Calculated properties

formula	space group	case	theory	remark	result
Al₄CO₄	#36	-	r2SCAN	-	rms displacement along one axis at 298 K (Al) 0.064 Å; rms displacement along one axis at 298 K (C) 0.066 Å; rms displacement along one axis at 298 K (O) 0.076 Å
CCoSr	#14	-	r2SCAN	-	field gradient Vzz (Sr) -5.49 ×10²¹ V/m²; field gradient's asymmetry (Sr) 0.15; quadrupole coupling size (Sr) 40.5 MHz; highest NQR line (Sr) 6.73 MHz; field gradient Vzz (Co) 4.45 ×10²¹ V/m²; field gradient's asymmetry (Co) 0.92
HfInPd₂	#123	-	AM05	-	volume 17.3 Å³ per atom
AuCrPd₃ (110)	#15	8.6 Å thick film	MS1	not the ground state	magnetic moment 0.73 μB per atom
CoTiMoS6	R3m	-	r²SCAN+rVV10	-	density 4.15 g/cm³; energy above competing phases 60 meV/atom; cohesive energy 4.76 eV/atom; states at Fermi level 0.08 per eV per atom
HfSiS–monolayer PtTe₂ interface	-	-	r²SCAN+rVV10	-	unrelaxed work of separation 0.332 J/m²; spacing 3.17 Å; work function of the contact 4.74 eV; change of vacuum level on adding the sheet 0.0136 eV
Ac₂BiRb₃S₆	#12	zirconium substitutional on actinium	r²SCAN+rVV10 with HSE06 band edges	further charges may be stable	transition level above valence band (+1/0) 2.95 eV; transition level below conduction band (+1/0) 0.81 eV; transition level above valence band (0/-2) 2.99 eV; transition level below conduction band (0/-2) 0.77 eV; transition level above valence band (-2/-3) 3.20 eV; transition level below conduction band (-2/-3) 0.56 eV
MgPt₆W	#225	-	r2SCAN	-	plasma frequency 3.94 eV; rms Fermi velocity 3.72 ×10⁵ m/s; resistivity times mean free path 14.5 ×10⁻¹⁶ Ω m²
Bi₄Sc₅Te	#87	-	PBEsol	-	magnetic moment 0.00 μB per atom
Ba₄NSb₂	#139	-	r²SCAN+rVV10	-	volume 36.3 Å³ per atom
Ag₂Mo	#71	-	r²SCAN+D3(BJ)	-	density of states within about 0.2 eV of the Fermi level 0.646 states/eV per atom; mean Fermi velocity 4.628 10⁵ m/s; spin polarisation near the Fermi level 45.48 %
Cl₁₂Np₂Tl₅	#1	-	r²SCAN+U	-	other spins edge below the valence band top 0.18 eV; other spins edge above the conduction band bottom 0.91 eV
Ti5GeSi2	I4/mcm	-	r2SCAN	-	magnetic moment 0.00 μB per atom
amorphous SiO2/largely crystalline HfO2 with an oxide layer of 75% Nd and 25% Dy	-	-	r2SCAN	a learned potential made the glass	threshold shift -0.584 V; added thickness 2.666 Å; energy per cation from its crystalline oxide -0.319 eV
ZnTe₀.₃₇₈Se₀.₆₂₂	#216	random solid solution	HSE06	-	theoretical band gap with spin-orbit coupling 1.95 eV; theoretical gap bowing 1.19 eV
amorphous Si₀.₆₅La₀.₃B₀.₀₅O₁.₈₂₅	-	-	r²SCAN+rVV10	a learned potential made the glass	density 3.73 g/cm³
BaMnO₆Te	#149	calculated at 600 K	r²SCAN+U	-	median speed (heat carriers along the best direction) 2.0 km/s; median lifetime (heat carriers along the best direction) 4.5 ps
ScInBiO2	I4mm	-2.4% biaxial strain in the (001) plane	HSE06	-	volume 17.6 Å³ per atom
Cu₂HgSe₂SnTe₂	#42	-	r²SCAN+rVV10	-	theoretical band gap with spin-orbit coupling 0.00 eV
RbK2Te3	Cmcm	-	r²SCAN+rVV10	-	states at the Fermi level per eV per atom of its element (Te 5s) 0.005; states at the Fermi level per eV per atom of its element (Te 5p) 0.53
IrMnPt₆	#12	-	r2SCAN	-	nearest neighbours (Mn–Pt) 2.75 Å; nearest neighbours (Ir–Pt) 2.76 Å; nearest neighbours (Pt–Pt) 2.76 Å
GePd₂	#62	-	r2SCAN	-	theoretical band gap 0.00 eV
As₄Rh₄Se₃Te	#146	-	PBEsol	doubtful	static dielectric constant 28.1
SrGaSbO	P63mc	-	r2SCAN	-	static dielectric constant 13.3
fersmite (CaNb₂O₆)	-	-	r2SCAN	-	mean phonon frequency (Ca) 212 cm-1; mean phonon frequency (Nb) 254 cm-1; mean phonon frequency (O) 437 cm-1
GaMnSe₃	#12	-	r2SCAN	-	slowest magnon speed 3.0 km/s
ordered In₀.₂Al₀.₈As (001)	#4	-	r²SCAN+rVV10	-	surface energy 0.87 J/m²
AlAu₂Mg	#225	-	r2SCAN	-	unscreened plasma energy of free electrons 8.62 eV; lowest plasmon 15.44 eV; plasmonic quality −ε1/ε2 at 633 nm 0.82; sunlight absorbed by an opaque piece 19 %; daylight through a 10 nm film 15 %; mean interband ε2 from 800 to 2500 nm 24
orthorhombic SrHfO₃(010) covered by tetragonal YSi₂(001)	-	-	r²SCAN+rVV10	this method failed a lab check: work of separation	work of separation 1.28 J/m²
HfPdPtAu	I-4m2	-	r2SCAN	-	resistivity times mean free path along worst axis 19.1 ×10⁻¹⁶ Ω m²
AsCsNiO₄	#148	-	HSE06	-	sizes of the largest moments within atomic spheres (Ni) 1.73 μB
La3SbO3	C2/c	temperature: 300	Boltzmann equation in PET-MAD, on a structure that the potential relaxed and DFT didn't	-	share of the lattice thermal conductivity that is tunnelling between modes at 300 K by the Boltzmann equation in a learned potential 15.07 %; share of the heat-carrying phonons' scattering that is by four-phonon collisions at 300 K by the Boltzmann equation in a learned potential 7.5 %; free path beyond which half of the heat is carried at 300 K by the Boltzmann equation in a learned potential 16.4 nm; lattice thermal conductivity along a at 300 K by the Boltzmann equation in a learned potential 1.67 W/(m K); lattice thermal conductivity along b at 300 K by the Boltzmann equation in a learned potential 3.71 W/(m K); lattice thermal conductivity along c at 300 K by the Boltzmann equation in a learned potential 3.45 W/(m K)